Simulation summary

At the HISS level, CoVO3 (space group Cmcm) shows a conventional cell volume (20 atoms) of 278.2 Å³.
At the r2SCAN+U level, Fe7V3O16 (space group Cm) shows a conventional cell volume (Z = 2) of 556.9 Å³.
At the GGA-PBEsol level, SrTiNiAs2 (space group I-4m2) shows a conventional cell volume of 195.4 Å³ and a number of formula units Z of 2.
At the r²SCAN level, Ba4Mg2CuAuSn4 (space group Imm2) shows a conventional cell volume (Z = 2) of 799.7 Å³ and a volume per atom of 33.32 Å³.
According to rVV10, C2H8FN4O4P (space group Cc) (remark: doubtful: the cell isn't fully relaxed) has a conventional cell volume of 746.4 Å³ and a number of formula units Z of 4.
According to PET-OMat-S (machine-learned potential), FeCo4Ge3 (space group P4/mmm) has a conventional cell volume (Z = 1) of 98.13 Å³.
According to GGA-PBEsol, Lu2SiGeS2 (space group P-4m2) has a conventional cell volume of 111.7 Å³ and a number of formula units Z of 1.
According to r²SCAN, CoNiGa3 (space group Imma) has a conventional cell volume of 541.6 Å³, a number of atoms in the cell of 40 and a volume per atom of 13.54 Å³.